First-principles data

At the r2SCAN+rVV10 level, Ag2SnTe3 (Imm2) shows a rigidity modulus of 12 GPa and a Young modulus of 32 GPa.

According to r2SCAN+rVV10, Ca₄LaSe₅ (I4/mmm, tetragonal) has a rigidity modulus of 37.4 GPa, a Young modulus of 92.4 GPa, a transverse contraction ratio of 0.24, a ρ_calc of 4.37 g/cm3, a bulk modulus of elasticity of 58.2 GPa and an elastic anisotropy index Aᵁ of 0.76.

According to r2SCAN, Ta₂NiAl₃ (R3̄m, rhombohedral) has a rigidity modulus of 133 GPa, a Young modulus of 321 GPa, a transverse contraction ratio of 0.21, a ρ_calc of 9.50 g/cm3, a bulk modulus of elasticity of 183 GPa and an elastic anisotropy index Aᵁ of 0.01.

At the r2SCAN level, ScIrIn₅ (P4/mmm, tetragonal) shows a rigidity modulus of 33.6 GPa, a Young modulus of 89.3 GPa, a transverse contraction ratio of 0.33, a ρ_calc of 8.78 g/cm3, a bulk modulus of elasticity of 86.8 GPa and an elastic anisotropy index Aᵁ of 0.23.

At the r2SCAN+U level, MgCo2(PO4)2 (P21/c) shows a rigidity modulus of 39.1 GPa, a Young modulus of 102 GPa, a transverse contraction ratio of 0.30, a ρ_calc of 3.45 g/cm3, a bulk modulus of elasticity of 80.1 GPa and an elastic anisotropy index Aᵁ of 0.54.

According to r2SCAN, Hf2NiAl3 (R-3m) has a rigidity modulus of 104 GPa and a Young modulus of 251 GPa.

According to r2SCAN+rVV10, B8 manganese(II) oxide has a rigidity modulus of 45 GPa and a Young modulus of 125 GPa. In experiments on MnO (cubic, Fm-3m), the Young's modulus is 173 GPa (293 K, polycrystal average from single-crystal data). In experiments on MnO (manganosite, Fm-3m), the shear modulus is 68.1 GPa (298 K).

According to r2SCAN, V₂Ru₃Ge₂ (R3m, rhombohedral) has a rigidity modulus of 95.2 GPa, a Young modulus of 251 GPa, a transverse contraction ratio of 0.32, a ρ_calc of 9.03 g/cm3, a bulk modulus of elasticity of 229 GPa and an elastic anisotropy index Aᵁ of 0.11.